Simulation summary

r2SCAN run on Y4Au3Ge (Pmm2, no. 25) finished: partial DOS of Y 4d states at EF per eV and Y atom = 0.72, partial DOS of Au 5d states at EF per eV and Au atom = 0.044, partial DOS of Ge 4s states at EF per eV and Ge atom = 0.006, partial DOS of Ge 4p states at EF per eV and Ge atom = 0.27
r2SCAN run on La8Co3Pd2 (C2/m, no. 12) finished: partial DOS of La 5d states at EF per eV and La atom = 0.86, partial DOS of La 4f states at EF per eV and La atom = 0.080, partial DOS of Co 3d states at EF per eV and Co atom = 0.24, partial DOS of Pd 4d states at EF per eV and Pd atom = 0.086
r2SCAN run on TiV5Mo2 (I4/mmm, no. 139) finished: partial DOS of Ti 3d states at EF per eV and Ti atom = 0.74, partial DOS of V 3d states at EF per eV and V atom = 1.18, partial DOS of Mo 4d states at EF per eV and Mo atom = 0.50
r2SCAN run on Ta3W (P2/m) finished: partial DOS of Ta 5d states at EF per eV and Ta atom = 0.90, partial DOS of W 5d states at EF per eV and W atom = 0.57
r2SCAN run on C1b MnAuSn finished: partial DOS of Mn 3d states at EF per eV and Mn atom = 0.20, partial DOS of Au 5d states at EF per eV and Au atom = 0.052, partial DOS of Sn 5s states at EF per eV and Sn atom = 0.042, partial DOS of Sn 5p states at EF per eV and Sn atom = 0.37
r2SCAN+rVV10 run on Ba6As3O2 (I4/mmm, no. 139) finished: partial DOS of Ba 5d states at EF per eV and Ba atom = 0.17, partial DOS of As 4s states at EF per eV and As atom = 0.003, partial DOS of As 4p states at EF per eV and As atom = 1.70, partial DOS of O 2p states at EF per eV and O atom = 0.059
r2SCAN run on VW2Mo (Immm, no. 71) finished: partial DOS of V 3d states at EF per eV and V atom = 0.52, partial DOS of W 5d states at EF per eV and W atom = 0.27, partial DOS of Mo 4d states at EF per eV and Mo atom = 0.29
r2SCAN+rVV10 run on AgSc2InTe4 (Cmcm) finished: partial DOS of Ag 4d states at EF per eV and Ag atom = 0.001, partial DOS of Sc 3d states at EF per eV and Sc atom = 0.075, partial DOS of In 5s states at EF per eV and In atom = 0.013, partial DOS of In 5p states at EF per eV and In atom = 0.005, partial DOS of Te 5s states at EF per eV and Te atom = 0.001, partial DOS of Te 5p states at EF per eV and Te atom = 0.009
r2SCAN run on SrCaGa2Sn2 (P6_3/mmc, no. 194) finished: partial DOS of Sr 4d states at EF per eV and Sr atom = 0.14, partial DOS of Ca 3d states at EF per eV and Ca atom = 0.063, partial DOS of Ga 4s states at EF per eV and Ga atom = 0.039, partial DOS of Ga 4p states at EF per eV and Ga atom = 0.039, partial DOS of Sn 5s states at EF per eV and Sn atom = 0.012, partial DOS of Sn 5p states at EF per eV and Sn atom = 0.057
r2SCAN+rVV10 run on Ba2RhPdBi4 (Amm2) finished: partial DOS of Ba 5d states at EF per eV and Ba atom = 0.27, partial DOS of Rh 4d states at EF per eV and Rh atom = 0.55, partial DOS of Pd 4d states at EF per eV and Pd atom = 0.22, partial DOS of Bi 6s states at EF per eV and Bi atom = 0.030, partial DOS of Bi 6p states at EF per eV and Bi atom = 0.38
r2SCAN run on Ca11Pd4Ag9 (Cmmm, no. 65) finished: partial DOS of Ca 3d states at EF per eV and Ca atom = 0.37, partial DOS of Pd 4d states at EF per eV and Pd atom = 0.072, partial DOS of Ag 4d states at EF per eV and Ag atom = 0.026
r2SCAN run on LaGaSi (P63/mmc) finished: partial DOS of La 5d states at EF per eV and La atom = 0.26, partial DOS of La 4f states at EF per eV and La atom = 0.11, partial DOS of Ga 4s states at EF per eV and Ga atom = 0.062, partial DOS of Ga 4p states at EF per eV and Ga atom = 0.14, partial DOS of Si 3p states at EF per eV and Si atom = 0.11
r2SCAN run on NbFeRhZn (F-43m) finished: partial DOS of Nb 4d states at EF per eV and Nb atom = 0.33, partial DOS of Fe 3d states at EF per eV and Fe atom = 1.08, partial DOS of Rh 4d states at EF per eV and Rh atom = 0.33, partial DOS of Zn 3d states at EF per eV and Zn atom = 0.014
r2SCAN run on V2MnB2 (Immm) finished: partial DOS of V 3d states at EF per eV and V atom = 0.70, partial DOS of Mn 3d states at EF per eV and Mn atom = 0.91, partial DOS of B 2p states at EF per eV and B atom = 0.082
r2SCAN run on Rh8SnSb2 (Immm, no. 71) finished: partial DOS of Rh 4d states at EF per eV and Rh atom = 0.63, partial DOS of Sn 5s states at EF per eV and Sn atom = 0.038, partial DOS of Sn 5p states at EF per eV and Sn atom = 0.14, partial DOS of Sb 5s states at EF per eV and Sb atom = 0.016, partial DOS of Sb 5p states at EF per eV and Sb atom = 0.21
r2SCAN run on Y2Zn5Al (Cmcm, no. 63) finished: partial DOS of Y 4d states at EF per eV and Y atom = 1.07, partial DOS of Zn 3d states at EF per eV and Zn atom = 0.011, partial DOS of Al 3p states at EF per eV and Al atom = 0.59
r2SCAN+rVV10 run on ordered Sr1.5Ca0.5Pd (C2/m, no. 12) finished: partial DOS of Sr 4d states at EF per eV and Sr atom = 0.47, partial DOS of Ca 3d states at EF per eV and Ca atom = 0.23, partial DOS of Pd 4d states at EF per eV and Pd atom = 0.070
r2SCAN run on RhIr (C2/m) finished: partial DOS of Rh 4d states at EF per eV and Rh atom = 1.00, partial DOS of Ir 5d states at EF per eV and Ir atom = 0.78
r2SCAN run on Sc2NiCu6 (C2/m) finished: partial DOS of Sc 3d states at EF per eV and Sc atom = 0.60, partial DOS of Ni 3d states at EF per eV and Ni atom = 0.31, partial DOS of Cu 3d states at EF per eV and Cu atom = 0.079
r2SCAN run on Rh3Sb (Pm-3m) finished: partial DOS of Rh 4d states at EF per eV and Rh atom = 0.43, partial DOS of Sb 5s states at EF per eV and Sb atom = 0.034, partial DOS of Sb 5p states at EF per eV and Sb atom = 0.013
r2SCAN run on Zr2NbPt (P4/mmm, no. 123) finished: partial DOS of Zr 4d states at EF per eV and Zr atom = 0.67, partial DOS of Nb 4d states at EF per eV and Nb atom = 1.07, partial DOS of Pt 5d states at EF per eV and Pt atom = 0.18
r2SCAN run on Zr6RhAl2 (P-62m, no. 189) finished: partial DOS of Zr 4d states at EF per eV and Zr atom = 1.22, partial DOS of Rh 4d states at EF per eV and Rh atom = 0.36, partial DOS of Al 3p states at EF per eV and Al atom = 0.38
r2SCAN run on Co4ZnAl5 (P4/mmm, no. 123) finished: partial DOS of Co 3d states at EF per eV and Co atom = 0.34, partial DOS of Zn 3d states at EF per eV and Zn atom = 0.007, partial DOS of Al 3p states at EF per eV and Al atom = 0.11
r2SCAN run on TiNbGaAl (Pmmm, no. 47) finished: partial DOS of Ti 3d states at EF per eV and Ti atom = 0.96, partial DOS of Nb 4d states at EF per eV and Nb atom = 0.70, partial DOS of Ga 4s states at EF per eV and Ga atom = 0.011, partial DOS of Ga 4p states at EF per eV and Ga atom = 0.15, partial DOS of Al 3p states at EF per eV and Al atom = 0.15
r2SCAN run on BaLa4Mg5 (P4/mmm, no. 123) finished: partial DOS of Ba 5d states at EF per eV and Ba atom = 1.26, partial DOS of La 5d states at EF per eV and La atom = 1.44, partial DOS of La 4f states at EF per eV and La atom = 0.12
r2SCAN run on Gd6Co2Ga (Immm, no. 71) finished: partial DOS of Gd 5d states at EF per eV and Gd atom = 0.51, partial DOS of Gd 4f states at EF per eV and Gd atom = 0.020, partial DOS of Co 3d states at EF per eV and Co atom = 0.33, partial DOS of Ga 4s states at EF per eV and Ga atom = 0.018, partial DOS of Ga 4p states at EF per eV and Ga atom = 0.39
r2SCAN run on La3Au9Sn2 (Immm, no. 71) finished: partial DOS of La 5d states at EF per eV and La atom = 0.77, partial DOS of La 4f states at EF per eV and La atom = 0.11, partial DOS of Au 5d states at EF per eV and Au atom = 0.073, partial DOS of Sn 5s states at EF per eV and Sn atom = 0.037, partial DOS of Sn 5p states at EF per eV and Sn atom = 0.61
r2SCAN run on BaAg2Ga2 (P4/nmm, no. 129) finished: partial DOS of Ba 5d states at EF per eV and Ba atom = 0.76, partial DOS of Ag 4d states at EF per eV and Ag atom = 0.079, partial DOS of Ga 4s states at EF per eV and Ga atom = 0.052, partial DOS of Ga 4p states at EF per eV and Ga atom = 0.93
r2SCAN run on LaPd2Al (Pnma, no. 62) finished: partial DOS of La 5d states at EF per eV and La atom = 0.56, partial DOS of La 4f states at EF per eV and La atom = 0.073, partial DOS of Pd 4d states at EF per eV and Pd atom = 0.15, partial DOS of Al 3p states at EF per eV and Al atom = 0.63
r2SCAN+rVV10 run on TaW2Se4S2 (R3m, no. 160) finished: partial DOS of Ta 5d states at EF per eV and Ta atom = 1.43, partial DOS of W 5d states at EF per eV and W atom = 0.14, partial DOS of Se 4p states at EF per eV and Se atom = 0.029, partial DOS of S 3p states at EF per eV and S atom = 0.19
r2SCAN+rVV10 run on PtAuBi6 (R-3, no. 148) finished: partial DOS of Pt 5d states at EF per eV and Pt atom = 0.16, partial DOS of Au 5d states at EF per eV and Au atom = 0.065, partial DOS of Bi 6s states at EF per eV and Bi atom = 0.029, partial DOS of Bi 6p states at EF per eV and Bi atom = 0.49
r2SCAN+rVV10 run on BaLa4Se6 (Cmcm, no. 63) finished: partial DOS of Ba 5d states at EF per eV and Ba atom = 0.073, partial DOS of La 5d states at EF per eV and La atom = 0.67, partial DOS of La 4f states at EF per eV and La atom = 0.12, partial DOS of Se 4p states at EF per eV and Se atom = 0.054